{"compound": "Sr5TeSe4", "space_group": "I4/m", "system": "at 300 K", "method": "r2SCAN+rVV10", "frequency below which heat is carried in 100 nm grains (50%) [cm-1]": 72, "frequency below which heat is carried in 100 nm grains (90%) [cm-1]": 113}
{"compound": "Sr2La2CoFeO8", "space_group": "Pm", "method": "r2SCAN+U", "electron density of states mass [m_e]": 4.8, "effective density of conduction states at 300 K [per cm³]": 2.7e+20, "distance to the next conduction band of its spin [eV]": 1.07, "hole mass [m_e]": 3.2, "hole density of states mass [m_e]": 3.5, "effective density of valence states at 300 K [per cm³]": 1.6e+20}
{"compound": "2H-tungsten disulfide", "system": "(Ta_W + Vac_W) complex", "method": "DFT-HSE06", "binding energy (positive if they attract) (Ta_W(-1) + v_W(0) → Ta_W–v_W(-1)) [eV]": 0.30, "binding energy (positive if they attract) (Ta_W(-1) + v_W(-1) → Ta_W–v_W(-2)) [eV]": -0.14}
{"compound": "SnO2", "space_group": "Pnma", "system": "on the lattice of PbO2", "method": "DFT-r2SCAN", "lowest optical phonon at the zone centre (negative if imaginary) [cm⁻¹]": -58.20}